{"formula": "Th₂CuTe₆", "sg": "Pm", "xc": "a sum over the Fermi surface (r²SCAN on LDA's structure, without spin-orbit coupling)", "spin polarisation of the current, negative for the minority spin [%]": 0.0}
{"formula": "PtIrLi₂", "sg": "P6̄m2", "xc": "r²SCAN+rVV10", "spin polarisation of the current, negative for the minority spin [%]": 0.0, "root-mean-square Fermi velocity [10⁵ m/s]": 7.11, "lowest plasma frequency of any direction [eV]": 1.02, "resistivity times mean free path [10⁻¹⁶ Ω m²]": 8.9, "resistivity times mean free path, along the best axis [10⁻¹⁶ Ω m²]": 6.0, "resistivity times mean free path, along the worst axis [10⁻¹⁶ Ω m²]": 168.5}
{"formula": "InY₅Ge₂", "sg": "Cmcm", "xc": "r²SCAN", "spin polarisation of the current, negative for the minority spin [%]": 0.0, "lowest plasma frequency of any direction [eV]": 0.86, "highest plasma frequency of any direction [eV]": 1.03, "resistivity times mean free path [10⁻¹⁶ Ω m²]": 87.3, "resistivity times mean free path, along the best axis [10⁻¹⁶ Ω m²]": 83.7, "resistivity times mean free path, along the worst axis [10⁻¹⁶ Ω m²]": 93.5}
{"formula": "NiLa₃N", "sg": "Pnma", "xc": "PBEsol", "spin polarisation of the current, negative for the minority spin [%]": 0.0}
{"formula": "Y4Ge2Sb", "sg": "I-42d", "xc": "r²SCAN", "spin polarisation of the current, negative for the minority spin [%]": 88, "lowest plasma frequency of any direction [eV]": 1.43, "highest plasma frequency of any direction [eV]": 1.50, "resistivity times mean free path [10⁻¹⁶ Ω m²]": 49.4, "resistivity times mean free path, along the best axis [10⁻¹⁶ Ω m²]": 44.4, "resistivity times mean free path, along the worst axis [10⁻¹⁶ Ω m²]": 52.4}
{"formula": "FeNb₄Si", "sg": "P4/mcc", "xc": "PBE", "spin polarisation of the current, negative for the minority spin [%]": 0.0}
{"formula": "Ni₂TlTe₂", "sg": "I4/mmm", "xc": "r²SCAN+rVV10", "spin polarisation of the current, negative for the minority spin [%]": 13, "root-mean-square Fermi velocity [10⁵ m/s]": 4.81, "lowest plasma frequency of any direction [eV]": 3.04, "resistivity times mean free path [10⁻¹⁶ Ω m²]": 18.0, "resistivity times mean free path, along the best axis [10⁻¹⁶ Ω m²]": 15.7, "resistivity times mean free path, along the worst axis [10⁻¹⁶ Ω m²]": 25.4}
{"formula": "LiRuAs", "sg": "P4/nmm", "xc": "r²SCAN+rVV10", "spin polarisation of the current, negative for the minority spin [%]": 0.0}
{"formula": "AuSe2", "sg": "P-3m1", "xc": "r²SCAN+rVV10", "spin polarisation of the current, negative for the minority spin [%]": 0.0, "root-mean-square Fermi velocity [10⁵ m/s]": 10.07, "lowest plasma frequency of any direction [eV]": 7.63, "resistivity times mean free path [10⁻¹⁶ Ω m²]": 8.5, "resistivity times mean free path, along the best axis [10⁻¹⁶ Ω m²]": 7.8, "resistivity times mean free path, along the worst axis [10⁻¹⁶ Ω m²]": 8.9}
{"formula": "Ti3Tc2H2", "sg": "I4/mmm", "xc": "r²SCAN", "spin polarisation of the current, negative for the minority spin [%]": 0.0}
{"formula": "Y3Ir2Ge3", "sg": "Cmcm", "xc": "r²SCAN", "spin polarisation of the current, negative for the minority spin [%]": 0.0, "lowest plasma frequency of any direction [eV]": 2.35, "highest plasma frequency of any direction [eV]": 3.97, "resistivity times mean free path [10⁻¹⁶ Ω m²]": 25.7, "resistivity times mean free path, along the best axis [10⁻¹⁶ Ω m²]": 16.8, "resistivity times mean free path, along the worst axis [10⁻¹⁶ Ω m²]": 35.9}
{"formula": "Al₅NaGe", "sg": "I4/mmm", "xc": "r²SCAN+rVV10", "spin polarisation of the current, negative for the minority spin [%]": 0.0, "root-mean-square Fermi velocity [10⁵ m/s]": 9.08, "lowest plasma frequency of any direction [eV]": 1.28, "resistivity times mean free path [10⁻¹⁶ Ω m²]": 13.1, "resistivity times mean free path, along the best axis [10⁻¹⁶ Ω m²]": 8.9, "resistivity times mean free path, along the worst axis [10⁻¹⁶ Ω m²]": 198.7}